DFT results

With r2SCAN+rVV10, we obtain for Ba2In2Bi2Sb (C2/m) a L* of 75, a redness (a*) of 2, a CIELAB b* of 0.00 and a C*ab of 2.
Calculations on Cd5OTe4 (I-4m2) with DFT-PBEsol yield a softest optical mode frequency at q = 0 (negative if unstable) of 20.45 1/cm.
With r2SCAN+U, we obtain for bilayer manganite Ca2LaMn2O7 a V/N of 11.8 Å3/atom.
Calculations on BiAlBr6 (P-1) with r2SCAN+rVV10 yield a 45 component of the elastic stiffness tensor in Voigt notation of -2.0 GPa, a 46 component of the elastic stiffness tensor in Voigt notation of -1.6 GPa and a 56 component of the elastic stiffness tensor in Voigt notation of 0.2 GPa.
With DFT (r2SCAN), we obtain for VCrB4 (P6/mmm) a reflectance at a wavelength of 450 nm of 50 %, a reflectance at a wavelength of 550 nm of 52 %, a reflectance at a wavelength of 633 nm of 59 % and a reflectance at a wavelength of 650 nm of 59 %.
Calculations on CoZn5 (Cmmm) with DFT (r2SCAN) yield a Vzz(Co) of 7.58 ×10²¹ V/m², a Co-site field-gradient asymmetry parameter of 0.27, a magnitude of CQ(Co) of 77.0 MHz and a position of the highest-frequency peak in the cobalt NQR spectrum of 16.4 MHz.
Calculations on Sc5CoAl4 (P4/mmm) with DFT (r2SCAN) yield a plasma energy of 3.16 eV, a Fermi-surface rms average of vF of 4.43 ×10⁵ m/s, a resistivity–mean free path product (ρλ) of 23.9 ×10⁻¹⁶ Ω m², a minimum plasma frequency of 2.35 eV, a plasma frequency along the direction where it is highest of 3.50 eV and a resistivity–mean free path product along the best axis of 20.1 ×10⁻¹⁶ Ω m².
Calculations on ScPt2Ga (Cmcm) with DFT (r2SCAN) yield a V/N of 16.6 Å3/atom.
With PET-OMat-S (machine-learned potential), we obtain for Hf2Fe2RhPdAl2 (P-4m2) a formation energy from the elements of -0.63 eV per atom.
Calculations on SrMo2Ge2C (P4/mmm) with DFT (r2SCAN) yield a formation energy from the elements of -0.28 eV per atom.
With DFT (r2SCAN), we obtain for Tb3Cu4Si4 (Immm) a Vzz(Cu) of -2.04 ×10²¹ V/m², a Cu-site field-gradient asymmetry parameter of 0.64, a magnitude of CQ(Cu) of 10.8 MHz and a position of the highest-frequency peak in the copper NQR spectrum of 5.78 MHz.
With DFT (r2SCAN), we obtain for YPd4Pt (C2/m) a Vzz(Y) of -1.82 ×10²¹ V/m² and an Y-site field-gradient asymmetry parameter of 0.13.
Calculations on C10H12AgF3N2O2 (P-1) with r2SCAN+rVV10 yield a C–H nearest-neighbor distance of 1.09 Å, a C–O nearest-neighbor distance of 1.23 Å, a C–F nearest-neighbor distance of 1.34 Å, a C–N nearest-neighbor distance of 1.34 Å and an Ag–N nearest-neighbor distance of 2.25 Å.
Calculations on electrons in C6H6N4O3Pb (P-1) with HSE06 + SOC (remark: The electrons are so heavy that they may hop rather than move in bands, which the calculation assumes) yield a Seebeck coefficient at 900 K and a carrier concentration of 1e+18 cm⁻³ of -761 μV/K, a Seebeck coefficient at 900 K and a carrier concentration of 1e+19 cm⁻³ of -562 μV/K, a Seebeck coefficient at 900 K and a carrier concentration of 1e+20 cm⁻³ of -363 μV/K and a Seebeck coefficient at 900 K and a carrier concentration of 1e+21 cm⁻³ of -151 μV/K.
Calculations on In2Ga3P2As3 (Imm2) (-1% biaxial strain in the (001) plane) with DFT-PBEsol yield a strain energy per atom of 1.546 meV/atom and a mean in-plane stress σ∥ (positive = tensile) of -1.059 GPa.
With hybrid DFT (HSE06), we obtain for the (111) surface of sulvanite (Cu3VS4) (terminated by 3 Cu, with S beneath, from the bulk band edges) a surface ionization potential (IP) of 6.76 eV.